DFT results

1. Li8MgGe (space group P4/n): DFT (PBE) density 1.43 g/cm³, energy above competing phases 22 meV/atom, cohesive energy 1.96 eV/atom, states at Fermi level 0.24 per eV per atom
2. InI (indium(I) iodide) (space group Cmcm, #63): DFT-LDA mean electron effective mass 0.16 m_e